Simulation summary

r2SCAN+U shifted to the HSE06 gap run on MgTi2VO6 (R3, no. 146) finished: refractive index at long wavelengths = 2.59, electronic permittivity = 6.72, refractive index at 589 nm = 2.40, birefringence at long wavelengths = 0.221, birefringence at 589 nm = 0.589, onset of direct absorption at 1 per μm = 1.65 eV
HISS run on perovskite sodium iron trifluoride(100), 11.3 Å thick film finished: largest spin moment on one atom = 3.603 μB
r2SCAN+rVV10 run on CsRbCuBr4 (P21/m) finished: energy above hull = 21 meV/atom, cohesive energy = 3.01 eV/atom, density = 4.15 g/cm³
r2SCAN run on Cu2Si2AsP3 (C2), at 300 K (remark: metallic, and in good metals electrons carry most of the heat; the lattice part leaves out scattering by electrons, so may be too high) finished: lattice thermal conductivity (a) = 12 W/(m K), lattice thermal conductivity (b) = 8.2 W/(m K), lattice thermal conductivity (c) = 12 W/(m K)
PBEsol run on NdAlSi2 (P-3m1, no. 164), (0001) biaxial strain, ε = +1.6% finished: volume = 20.4 Å³ per atom
r2SCAN run on CeIrGe (Pnma, no. 62) finished: absorption of a small sphere in water (400 to 700 nm) = 14 μm²/μm³, absorption of a small sphere in water (700 to 1350 nm) = 4.9 μm²/μm³
r2SCAN run on niobium oxide dibromide (C2, no. 5) finished: powder d = 10.5 pm/V, largest d with pump and harmonic polarised alike = 25.5 pm/V, Miller ratio = 0.121 pm/V
HSE06 run on Ag2CdSiSe2Te2 (Fmm2) finished: lattice constant a = 8.481 Å, lattice constant b = 8.747 Å, lattice constant c = 12.39 Å, density = 5.560 g/cm³, mean distance to the nearest neighbour = 2.502 Å, shortest distance from Se to its first shell of neighbours = 2.301 Å
r2SCAN+rVV10 with HSE06 band edges run on Sr (0001)/BP (111)B interface (remark: this method failed a lab check: a barrier's change between two metals on one substrate) finished: electron barrier = 0.220 eV, hole barrier = 1.73 eV
r2SCAN+rVV10 run on BaSrSbI (R3m) finished: electron mass (in the ab plane) = 0.52 m_e, electron mass (along c) = 0.83 m_e
r2SCAN+rVV10 run on SrMg2As2(10-12) (P-3m1, no. 164), As termination above Mg finished: outer atoms move out from slab middle (As) = -0.06 Å
r2SCAN run on La2TiRh4Sb3 (P-4m2, no. 115) finished: states at Fermi level with spin-orbit coupling = 0.66 per eV per atom
GFN1-xTB (tight binding) run on B2PN (Amm2, no. 38) finished: energy of mixing from BN and BP in the Fmm2 structure = 349.1 meV/atom
HISS run on SnHfO4 (Pmmm, no. 47) (remark: without LO-TO splitting) finished: top optical phonon = 834 cm⁻¹
PBEsol run on Mg2In2Br5Cl (I4/mmm) finished: transverse speed of sound in a polycrystal = 1.986 km/s, elastic Debye temperature = 217.6 K
r2SCAN run on Ag7AuF12 (Immm, no. 71) finished: net moment = 0.00 μB per atom
r2SCAN run on Na3Er3TeS8 (R-3m, no. 166) finished: distance to the next valence band = 0.72 eV
PBEsol run on Sc2Pd3Al (P-3m1), Cd substituting for Al, 1 in 8 finished: substitution energy = 0.70 eV
r2SCAN run on LaPuCd2Sb2O2 (P4mm, no. 99) finished: volume = 22.7 Å³ per atom
r2SCAN+rVV10 run on CaPdIn2 (Cmcm, no. 63) finished: bulk modulus = 71 GPa
PET-OMat-S (machine-learned potential) run on Mn2AlGe (I4mm, no. 107), in the Mn2GaGe lattice finished: lowest optical phonon at the zone centre (negative if imaginary) = 105.1 cm⁻¹
r2SCAN run on TiNi4Ir (F-43m, no. 216) finished: net moment = 0.27 μB per atom
r2SCAN+rVV10 run on Sr6Bi2PN(10-1) (P21/c, no. 14), Sr termination above Sr and Sr, from the bulk band edges finished: surface ionization energy = 2.31 eV
r2SCAN run on Ti2Co3Si (P63/mmc, no. 194) finished: interband ε2 (3 eV) = 19, interband ε2 (5 eV) = 8.9
r2SCAN run on Hf2ZnSi2 (C2/m, no. 12) finished: mean Bader basin volume (Hf) = 14.8 Å³, mean Bader basin volume (Zn) = 14.3 Å³, mean Bader basin volume (Si) = 18.8 Å³
PBE+U run on CoTi2VO6 (R3, no. 146) finished: lattice constant a = 5.123 Å, lattice constant c = 14.21 Å
r2SCAN+rVV10 run on Sr8RhPd2 (C2/m) finished: electrons per atom (filled shells, Rh 4d) = 9.2, band centre from the Fermi level (filled shells, Rh 4d) = -1.76 eV, electrons per atom (filled shells, Pd 4d) = 9.7, band centre from the Fermi level (filled shells, Pd 4d) = -2.66 eV
r2SCAN+rVV10 run on RuB2 (001) grown on Cu (100), fit 3 finished: work of separation = 3.13 J/m², shortest distance across = 2.15 Å, contact potential = -0.841 eV
r2SCAN run on RhPdZn2 (Fm-3m, no. 225) finished: nearest neighbours (Pd–Zn) = 2.60 Å, nearest neighbours (Rh–Zn) = 2.60 Å
r2SCAN+rVV10 run on C16H17AlBrNS (P-1, no. 2) finished: mean Bader charge (N) = -1.44 e, mean Bader charge (H) = 0.03 e, mean Bader charge (Al) = 2.39 e, mean Bader charge (C) = -0.10 e, mean Bader charge (S) = 0.32 e, mean Bader charge (Br) = -0.06 e
r2SCAN run on Ca3Pd4Sn2P2 (P-3m1, no. 164) finished: absorption of a small sphere in water (400 to 700 nm) = 13 μm²/μm³, absorption of a small sphere in water (700 to 1350 nm) = 9.1 μm²/μm³
rVV10 run on CTe2 (Pbcn), at 1 GPa (remark: without LO-TO splitting) finished: top optical phonon = 1056 cm⁻¹